1. Cr2As (P4/nmm): r²SCAN highest phonon frequency 279 cm-1, mean phonon frequency 170 cm-1, Debye temperature of the mean phonon frequency 325 K, widest phonon gap 0 cm-1, zero point energy 31.5 meV/atom, isochoric specific heat at 298 K 0.394 J/(g K)
2. CsTlHgSe2 (P2/c): r2SCAN+rVV10 energy above hull 40 meV/atom, cohesive energy 2.54 eV/atom, density 6.85 g/cm³, formation energy with spin-orbit coupling -0.677 eV/atom
3. L12 NbRu3, diffusion of interstitial Ru, path: the easiest: r2SCAN on a learned potential's paths migration barrier 0.56 eV
4. TiTa4W3(001) surface (Pmmm), TiTa-terminated, with W beneath and, on the other side, W-terminated, with Ta beneath: r²SCAN mean surface energy 2.77 J/m², mean tensile surface stress averaged over directions 2.9 N/m
5. Ti2Sn, slab model of the (10-10) surface, film thickness ~8 Å: vdW-DF3-opt2 work function 4.42 eV
6. Cs2InBi (I4_1cd), temperature: 300: Boltzmann equation in PET-MAD, on a structure that the potential relaxed and DFT didn't mean width of the phonons, as a share of their frequency, at 300 K by the Boltzmann equation in a learned potential 4.30 %
7. YNiSn3(111) surface (Cmmm), NSP calculation: r²SCAN surface energy 0.88 J/m2
8. CrMnNi2 (I4/mmm): r²SCAN (remark: metallic, and in good metals electrons carry most of the heat) bulk over shear modulus 1.56, longitudinal sound speed 6.09 km/s, transverse sound speed 3.58 km/s, mean sound speed 3.97 km/s, Debye temperature 520 K, minimum lattice thermal conductivity 1.4 W/(m K)
9. wurtzite CdTe (P63mc), O on Te's site, in the growth that favours it most: r2SCAN+rVV10 with HSE06 band edges formation energy with Fermi level in mid gap 1.20 eV
10. P-6m2 MoP(10-11) on P-3m1 MgCl2(0001): r2SCAN+rVV10 (remark: this method failed a lab check: work of separation) work of separation 0.337 J/m²
11. delta-WO3, native O interstitial (O_i), Δμ at the growth limit of lowest defect ΔH_f: r2SCAN with HSE06 band edges formation energy with Fermi level in mid gap 2.69 eV
12. Ba2In3Ge (Cm): r²SCAN electrons per atom (filled shells, Ba 5p) 5.9, band centre from the Fermi level (filled shells, Ba 5p) -14.03 eV, electrons per atom (filled shells, In 5s) 1.3, band centre from the Fermi level (filled shells, In 5s) -5.38 eV, electrons per atom (filled shells, In 5p) 2.4, band centre from the Fermi level (filled shells, In 5p) -2.31 eV
13. amorphous bismuth tantalum oxide (Bi0.61Ta0.39O1.89): r2SCAN+rVV10 (remark: a learned potential made the glass) density 8.28 g/cm³
14. BaCuSi(110) surface (P2_13), terminated by a half layer of Ba, with BaCuSi beneath: r²SCAN tensile surface stress averaged over directions 0.6 N/m
15. ZnTlAlSe3Te (P1): B3LYP theoretical band gap 1.63 eV
16. SrCa5O6 (C2/m): HSE theoretical least direct gap 5.48 eV, theoretical band gap with spin-orbit coupling 5.18 eV
17. Ca2AsN3 (Cmce): r²SCAN volume 13.7 Å³/atom
18. Pd8Mn (I4/mmm): MACE-MPA-0 (machine-learned potential) elastic constant C44 79.45 GPa, Poisson's ratio (Hill average) 0.342, longitudinal speed of sound in a polycrystal 4.376 km/s, transverse speed of sound in a polycrystal 2.146 km/s, elastic Debye temperature 288.4 K
19. Rb3Zr2P5S18 (Cc): HSE theoretical least direct gap 2.90 eV, theoretical band gap with spin-orbit coupling 2.90 eV
20. BaAg4Se3 (Cmcm): MACE-MPA-0 (machine-learned potential) bulk modulus 37 GPa
21. La2CoAgC (P4/mmm): r²SCAN energy of formation -0.25 eV/atom
22. K2Cd2OTe2 (I4/mmm): GGA-PBEsol shear modulus 13 GPa, Young's modulus 35 GPa
23. Li4BeN2 (R-3m): r²SCAN mean electron mass 0.62 m_e
24. Tl3Fe2Cl9 (P-3m1): r2SCAN+U+rVV10 largest spin moment within a sphere 3.96 μB